DFT results

r2SCAN run on Zr3Ga (Pm-3n) finished: shear modulus = 54.1 GPa, Young's modulus = 139 GPa, Poisson ratio = 0.28, density = 6.85 g/cm³, hydrostatic bulk modulus = 105 GPa, universal anisotropy index = 0.11
PBEsol run on TiAuZn4 (P6/mmm) finished: resistivity times mean free path, ρλ (in the basal plane) = 13.76 10⁻¹⁶ Ω m², resistivity times mean free path, ρλ (along c) = 8.379 10⁻¹⁶ Ω m², Poisson's ratio (Hill average) = 0.321, longitudinal speed of sound in a polycrystal = 4.477 km/s, transverse speed of sound in a polycrystal = 2.297 km/s, elastic Debye temperature = 312.9 K